Simulation summary

| compound | space group | system | method | remark | result |
|---|---|---|---|---|---|
| Fm-3m Co2FeAl(110) contact to Pnma phosphorus pentoxide (100) | - | - | r2SCAN+rVV10 with HSE06 band edges | this method failed a lab check: a barrier's change between two metals on one substrate | Schottky barrier height for electrons 0.85 eV; Schottky barrier height for holes 6.76 eV |
| BiMn4Se8 | R-3m, #166 | - | r2SCAN+rVV10 | - | magnitude of m_s(Bi) with SOC 0.15 Bohr magnetons; magnitude of m_s(Se) with SOC 0.13 Bohr magnetons; net μ_spin (SOC) 14.92 μB per formula unit |
| MgMn2B6 | Immm | - | r²SCAN | - | Mn quadrupolar coupling constant C_Q (absolute value) 18.3 MHz; frequency of the uppermost Mn NQR line 5.19 MHz |
| KTl2AgH4 | Imm2, #44 | - | GGA-PBEsol | doubtful: two programs disagree under PBEsol | refractive index at 589 nm 3.951 |
| Gd3ZnO | Pm-3m, #221 | - | r²SCAN | - | NN Gd–O separation 2.39 Å; NN Gd–Zn separation 3.38 Å |
| Sr4SbPO | I4mm, #107 | - | r2SCAN+rVV10 | - | phonon contribution to the Helmholtz free energy (T = 50 K) 27 meV per atom; phonon contribution to the Helmholtz free energy (T = 100 K) 22 meV per atom; phonon contribution to the Helmholtz free energy (T = 200 K) -2 meV per atom; phonon contribution to the Helmholtz free energy (T = 298 K) -36 meV per atom; phonon contribution to the Helmholtz free energy (T = 600 K) -184 meV per atom; phonon contribution to the Helmholtz free energy (T = 1000 K) -441 meV per atom |
| HfZr4N5 | I4/mmm, #139 | +2.4% equibiaxial strain in (001) | r²SCAN | - | calculated bandgap energy 0.00 eV |
| rutile tin dioxide | P4_2/mnm, #136 | point defect Co_i | HSE | - | (2+/3+) triple donor level above the valence band 0.97 eV; (2+/3+) triple donor level below the conduction band 1.87 eV |
| MoMnRh14 | P4/mmm, #123 | - | r²SCAN | - | NN Mo–Rh separation 2.68 Å; d_NN(Rh–Rh) 2.68 Å; NN Mn–Rh separation 2.69 Å |
| Mo9Se11 | P6_3/m, #176 | - | r²SCAN | - | N_4d(E_F) of Mo in states/(eV·Mo atom) 0.63; N_4p(E_F) of Se in states/(eV·Se atom) 0.27 |
| Ti3Mo3Ga2 | Pmm2, #25 | - | r²SCAN | - | (ρλ)_max (worst transport axis) 19.6 ×10⁻¹⁶ Ω m² |
| Zr2Pt3Ga5 | Cmc21 | - | r²SCAN | - | N_4d(E_F) of Zr in states/(eV·Zr atom) 0.76; N_5d(E_F) of Pt in states/(eV·Pt atom) 0.18; N_4s(E_F) of Ga in states/(eV·Ga atom) 0.038; N_4p(E_F) of Ga in states/(eV·Ga atom) 0.25 |
| La2AgGa7 | P4mm, #99 | - | r²SCAN | - | imaginary part of the interband dielectric function at 3 eV 17; imaginary part of the interband dielectric function at 5 eV 6.8 |
| Pb4SBr6 | Cm, #8 | - | r2SCAN+rVV10 | - | E_above_hull 23 meV per atom; cohesion energy 3.18 eV/atom; theoretical density 6.63 g/cm3; formation energy per atom including spin-orbit coupling -0.867 eV/atom |
| V2O5 | P21/c | - | r2SCAN+rVV10 | - | E_exf 22.9 meV/Å^2; exfoliation energy 87 meV per atom; monolayer E_vac − E_VBM 9.17 eV; electron affinity (EA) of a single layer 6.38 eV; monolayer thickness between outermost atomic centers 3.81 Å |
| Sr4Au6AlGa | Fmm2, #42 | - | GGA-PBEsol | - | near-Fermi-level density of states (DOS, window half-width ≈ 0.4 eV) 0.525 states/eV per atom |
| cubic Sc2O3 | Ia-3 | P on O's site, in the growth that favours it most | r2SCAN with HSE06 band edges | further charges may be stable | formation energy in the +2 charge state with the Fermi level at the valence band maximum -1.47 eV; formation energy in the 0 charge state with the Fermi level at the valence band maximum 4.25 eV; formation energy in the -1 charge state with the Fermi level at the valence band maximum 7.57 eV |
| ErFe4Al9Si6 | P4_2/nmc, #137 | - | r²SCAN | - | Si 3p electron count per atom (filled states) 2.8; band center ε_3p − E_F of occupied Si states -4.54 eV |
| La2InGaC2O2 | P3m1, #156 | - | SevenNet-0+D3(BJ) (machine-learned potential) | - | bulk modulus 119 GPa |
| boron antimonide | P4_2/mnm, #136 | under +1.2% shear between [110] and [001] | r²SCAN | - | harmonic mean of the directional hole effective masses 0.262 mₑ; E_strained − E_unstrained 0.650 meV per atom; σ_shear 0.904 GPa |
| Sr2ScSbO6 | P2_1/c, #14 | point defect F_O, at (0.2, 0.01, 0.26) on a 4e lattice site | r2SCAN with HSE06 band edges | - | (1-/1+) transition level above the valence band 4.23 eV; (1-/1+) transition level below the conduction band 1.47 eV |
| SrBiSb2 | P4/mmm, #123 | - | r2SCAN+rVV10 | - | colour parameter L* 90; a* 2; CIELAB yellow-blue coordinate b* 3; C* value in CIELAB color space 3 |
| K3Sb2(NO3)2F7 | C2/m, #12 | CB electrons | HSE06+SOC | - | peak thermoelectric power factor per relaxation time at 300 K 13 ×10¹⁰ W/(m K² s); peak thermoelectric power factor per relaxation time at 600 K 15 ×10¹⁰ W/(m K² s); peak thermoelectric power factor per relaxation time at 900 K 15 ×10¹⁰ W/(m K² s) |
| C24H23BrO3 | P1, #1 | - | r2SCAN+rVV10 shifted to the HSE06 gap | - | long-wavelength refractive index 1.77; high-frequency dielectric constant ε_∞ 3.13; refractive index at 589 nm 1.82; long-wavelength refractive-index anisotropy 0.286; birefringence (λ = 589 nm) 0.338; Abbe number (ν_d) 20 |
| Cu4GeS4 | P2_1/c, #14 | - | r²SCAN | - | r2SCAN-calculated gap in the absence of spin-orbit effects 0.55 eV |
| antifluorite potassium hexabromorhenate | - | - | HSE | - | high-frequency dielectric constant ε_∞ 3.59; index of refraction 1.90; double refraction 0.000; reflectance R (hν < E_g) 0.096; electronic polarizability 30.2 Å³ per formula unit |
| LaBiO2Se | P2_1/m, #11 | temperature: 600 K | r²SCAN | - | median group velocity v_g of the heat carriers in the direction of maximum thermal conductivity 1.6 km/s; median τ_ph (heat carriers, highest-κ direction) 2.4 ps |
| Ce2CrIrP2O2 | P-4m2 | - | r²SCAN | - | V_zz at the Cr nucleus 2.06 ×10²¹ V/m²; (V_xx − V_yy)/V_zz at the Cr site 0.00; Cr quadrupolar coupling constant C_Q (absolute value) 7.46 MHz; frequency of the uppermost Cr NQR line 3.73 MHz; V_zz at the P nucleus 3.94 ×10²¹ V/m² |
| La3SbP | Pnma, #62 | - | r2SCAN+rVV10 | - | net μ_spin (SOC) 0.92 μB per formula unit |
| KLu5Se8 | C2/m, #12 | - | r2SCAN+rVV10 | - | calculated min. direct gap 2.07 eV |
| SiO2-MgO-Al2O3 glass (39.2 mol% MgO and 5.8 mol% Al2O3, balance SiO2) | - | - | r2SCAN+rVV10 | a learned potential made the glass | mass per unit volume 2.69 g/cm3 |
| Ba2ZrS4 | I4/mmm, #139 | - | HSE | - | calculated min. direct gap 1.52 eV; calculated energy gap including spin-orbit interaction 1.36 eV |